Simulation summary

crystal  symmetry  case  method  remark  net magnetic moment μ [μ_B/atom]
Ca3IrO6  Fm-3m, No. 225  -  HSE  -  0.30
UIr2Ge2  P4/nmm, No. 129  -  r²SCAN  -  0.00
PuRuB4  Cmmm, No. 65  -  PBEsol+SOC  not the ground state  0.64
Rb3(O2)F2  Immm  -  r²SCAN  -  0.14
C4H20Cl4CoN2O4  P-1, No. 2  -  r²SCAN+U+rVV10  -  0.09
TiTaReAu  P4/nmm, No. 129  -  GGA-PBEsol  -  0.00
Cs2BaMnBr6  P-3m1, No. 164  in the unit cell of Cs2SrMnBr6  r²SCAN  -  0.50
CaMnS2O8  C2/m, No. 12  -  r²SCAN0  -  0.42
Cr8Mn  I4/mmm, No. 139  -  r²SCAN  -  0.00
LaYAgZn  P4mm, No. 99  -  r²SCAN  -  0.04
Li3MoO4  Pmmn  -  r²SCAN+U  -  0.00
CuTeF6  Cc, No. 9  -  r²SCAN+U  -  0.00